DFT results

According to r²SCAN+rVV10, BaSrMgAs₂ in Cmc2₁, no. 36 (at 600 K) has a force from third-order IFCs as % of that from second-order IFCs at classical thermal displacements of 25, a percentage of the inverse lifetime of heat-carrying phonons due to four-phonon collisions of 9 and a percent of lattice heat conduction due to interband phonon tunneling of 12.

According to r²SCAN, platinum disulfide in Fd3̄m, no. 227 (at 300 K) has a force from third-order IFCs as % of that from second-order IFCs at classical thermal displacements of 13, a percentage of the inverse lifetime of heat-carrying phonons due to four-phonon collisions of 4 and a percent of lattice heat conduction due to interband phonon tunneling of 1.

According to r²SCAN, ordered Mg₀.₅Zn₀.₅SiAs₂ in I4̄, no. 82 (at 600 K) has a force from third-order IFCs as % of that from second-order IFCs at classical thermal displacements of 23, a percentage of the inverse lifetime of heat-carrying phonons due to four-phonon collisions of 18 and a percent of lattice heat conduction due to interband phonon tunneling of 2.

At the r²SCAN+rVV10 level, chromium antimony triselenide in P2₁/m, no. 11 (at 600 K) shows a force from third-order IFCs as % of that from second-order IFCs at classical thermal displacements of 26, a percentage of the inverse lifetime of heat-carrying phonons due to four-phonon collisions of 8 and a percent of lattice heat conduction due to interband phonon tunneling of 5.

According to r²SCAN+U, ScCrTeO₆ in P3̄1c, no. 163 (at 600 K) has a force from third-order IFCs as % of that from second-order IFCs at classical thermal displacements of 18, a percentage of the inverse lifetime of heat-carrying phonons due to four-phonon collisions of 5 and a percent of lattice heat conduction due to interband phonon tunneling of 7.

According to r²SCAN+U, MnPtAsO₆ in C2/c, no. 15 (at 600 K) has a force from third-order IFCs as % of that from second-order IFCs at classical thermal displacements of 18, a percentage of the inverse lifetime of heat-carrying phonons due to four-phonon collisions of 5 and a percent of lattice heat conduction due to interband phonon tunneling of 8.

According to r²SCAN+rVV10, CsBa₂SnS₄Cl in I4/mcm, no. 140 (at 600 K) has a force from third-order IFCs as % of that from second-order IFCs at classical thermal displacements of 29, a percentage of the inverse lifetime of heat-carrying phonons due to four-phonon collisions of 14 and a percent of lattice heat conduction due to interband phonon tunneling of 30.

At the r²SCAN level, Gd₂MoO₆ in C2/c, no. 15 (at 300 K) shows a force from third-order IFCs as % of that from second-order IFCs at classical thermal displacements of 14, a percentage of the inverse lifetime of heat-carrying phonons due to four-phonon collisions of 5 and a percent of lattice heat conduction due to interband phonon tunneling of 20.

According to r²SCAN+rVV10, Ca₃EuBr₈ in R3̄m, no. 166 (at 300 K) has a force from third-order IFCs as % of that from second-order IFCs at classical thermal displacements of 25, a percentage of the inverse lifetime of heat-carrying phonons due to four-phonon collisions of 19 and a percent of lattice heat conduction due to interband phonon tunneling of 8.

At the r²SCAN level, aluminum sulfide in I4₁/amd, no. 141 (at 600 K) shows a force from third-order IFCs as % of that from second-order IFCs at classical thermal displacements of 22, a percentage of the inverse lifetime of heat-carrying phonons due to four-phonon collisions of 7 and a percent of lattice heat conduction due to interband phonon tunneling of 23.

According to r²SCAN+U, nickel gallate in P4₁22, no. 91 (at 600 K) has a force from third-order IFCs as % of that from second-order IFCs at classical thermal displacements of 21, a percentage of the inverse lifetime of heat-carrying phonons due to four-phonon collisions of 7 and a percent of lattice heat conduction due to interband phonon tunneling of 6.

According to r²SCAN+rVV10, ordered CdSnAs₁.₅P₀.₅ in C2, no. 5 (at 600 K) has a force from third-order IFCs as % of that from second-order IFCs at classical thermal displacements of 26, a percentage of the inverse lifetime of heat-carrying phonons due to four-phonon collisions of 29 and a percent of lattice heat conduction due to interband phonon tunneling of 3.

According to r²SCAN+rVV10, NbSe₂Cl₂ in P1̄, no. 2 (at 600 K) has a force from third-order IFCs as % of that from second-order IFCs at classical thermal displacements of 22, a percentage of the inverse lifetime of heat-carrying phonons due to four-phonon collisions of 10 and a percent of lattice heat conduction due to interband phonon tunneling of 6.

According to r²SCAN, Yb₂CuGe₄O₁₂ in P1̄, no. 2 (at 300 K) has a force from third-order IFCs as % of that from second-order IFCs at classical thermal displacements of 15, a percentage of the inverse lifetime of heat-carrying phonons due to four-phonon collisions of 12 and a percent of lattice heat conduction due to interband phonon tunneling of 8.

According to r²SCAN, Cd₄BeS₅ in I4̄, no. 82 (at 300 K) has a force from third-order IFCs as % of that from second-order IFCs at classical thermal displacements of 22, a percentage of the inverse lifetime of heat-carrying phonons due to four-phonon collisions of 13 and a percent of lattice heat conduction due to interband phonon tunneling of 2.

At the r²SCAN+rVV10 level, MgMnGa₄Se₈ in C2, no. 5 (at 300 K) shows a force from third-order IFCs as % of that from second-order IFCs at classical thermal displacements of 18, a percentage of the inverse lifetime of heat-carrying phonons due to four-phonon collisions of 9 and a percent of lattice heat conduction due to interband phonon tunneling of 2.

At the r²SCAN+U level, Nd₃FeO₆ in Cmc2₁, no. 36 (at 300 K) shows a force from third-order IFCs as % of that from second-order IFCs at classical thermal displacements of 17, a percentage of the inverse lifetime of heat-carrying phonons due to four-phonon collisions of 5 and a percent of lattice heat conduction due to interband phonon tunneling of 8.

At the r²SCAN level, lithium magnesium nitride in Pnma, no. 62 (at 300 K) shows a force from third-order IFCs as % of that from second-order IFCs at classical thermal displacements of 15, a percentage of the inverse lifetime of heat-carrying phonons due to four-phonon collisions of 9 and a percent of lattice heat conduction due to interband phonon tunneling of 7.

At the r²SCAN+U level, fairfieldite (Ca₂Mn(PO₄)₂·2H₂O) (at 300 K) shows a force from third-order IFCs as % of that from second-order IFCs at classical thermal displacements of 15, a percentage of the inverse lifetime of heat-carrying phonons due to four-phonon collisions of 9 and a percent of lattice heat conduction due to interband phonon tunneling of 13.

According to r²SCAN+rVV10, Sr₃In₂As₄ in C2/c, no. 15 (at 600 K) has a force from third-order IFCs as % of that from second-order IFCs at classical thermal displacements of 27, a percentage of the inverse lifetime of heat-carrying phonons due to four-phonon collisions of 23 and a percent of lattice heat conduction due to interband phonon tunneling of 37.

According to r²SCAN, normal spinel Mg2TiO4 in Fd-3m (at 600 K) has a force from third-order IFCs as % of that from second-order IFCs at classical thermal displacements of 22, a percentage of the inverse lifetime of heat-carrying phonons due to four-phonon collisions of 8 and a percent of lattice heat conduction due to interband phonon tunneling of 7.

At the r²SCAN+rVV10 level, GaAl₂Sb₃ in Cc, no. 9 (at 300 K) shows a force from third-order IFCs as % of that from second-order IFCs at classical thermal displacements of 17 and a percentage of the inverse lifetime of heat-carrying phonons due to four-phonon collisions of 18.

According to r²SCAN+U, BaCoNb₂O₈ in P1̄, no. 2 (at 300 K) has a force from third-order IFCs as % of that from second-order IFCs at classical thermal displacements of 15, a percentage of the inverse lifetime of heat-carrying phonons due to four-phonon collisions of 16 and a percent of lattice heat conduction due to interband phonon tunneling of 15.

At the r²SCAN level, Rb₂ScSi₄O₁₀F in I4/m, no. 87 (at 600 K) shows a force from third-order IFCs as % of that from second-order IFCs at classical thermal displacements of 19, a percentage of the inverse lifetime of heat-carrying phonons due to four-phonon collisions of 30 and a percent of lattice heat conduction due to interband phonon tunneling of 66.

At the r²SCAN level, Ba3MgGe2 in Ibam (at 600 K) shows a force from third-order IFCs as % of that from second-order IFCs at classical thermal displacements of 29, a percentage of the inverse lifetime of heat-carrying phonons due to four-phonon collisions of 13 and a percent of lattice heat conduction due to interband phonon tunneling of 21.

According to r²SCAN+rVV10, InSbS₄ in P2/m, no. 10 (at 300 K) has a force from third-order IFCs as % of that from second-order IFCs at classical thermal displacements of 16, a percentage of the inverse lifetime of heat-carrying phonons due to four-phonon collisions of 5 and a percent of lattice heat conduction due to interband phonon tunneling of 2.

According to r²SCAN, TiSn₇O₁₆ in Immm, no. 71 (at 600 K) has a force from third-order IFCs as % of that from second-order IFCs at classical thermal displacements of 19 and a percentage of the inverse lifetime of heat-carrying phonons due to four-phonon collisions of 8.

At the r²SCAN level, SrY₂Si₃O₁₀ in P1̄, no. 2 (at 300 K) shows a force from third-order IFCs as % of that from second-order IFCs at classical thermal displacements of 13, a percentage of the inverse lifetime of heat-carrying phonons due to four-phonon collisions of 9 and a percent of lattice heat conduction due to interband phonon tunneling of 14.

At the r²SCAN level, double perovskite Ba₂ScSbO₆ (at 300 K) shows a force from third-order IFCs as % of that from second-order IFCs at classical thermal displacements of 15, a percentage of the inverse lifetime of heat-carrying phonons due to four-phonon collisions of 6 and a percent of lattice heat conduction due to interband phonon tunneling of 3.

According to r²SCAN+rVV10, FeOCl-type zirconium nitride bromide (at 300 K) has a force from third-order IFCs as % of that from second-order IFCs at classical thermal displacements of 13, a percentage of the inverse lifetime of heat-carrying phonons due to four-phonon collisions of 19 and a percent of lattice heat conduction due to interband phonon tunneling of 1.

According to r²SCAN, YSc₂N₃ in P3̄m1, no. 164 (at 600 K) has a force from third-order IFCs as % of that from second-order IFCs at classical thermal displacements of 15, a percentage of the inverse lifetime of heat-carrying phonons due to four-phonon collisions of 11 and a percent of lattice heat conduction due to interband phonon tunneling of 8.

At the r²SCAN+rVV10 level, BaThBr6 in Pmma (at 300 K) shows a force from third-order IFCs as % of that from second-order IFCs at classical thermal displacements of 18, a percentage of the inverse lifetime of heat-carrying phonons due to four-phonon collisions of 6 and a percent of lattice heat conduction due to interband phonon tunneling of 19.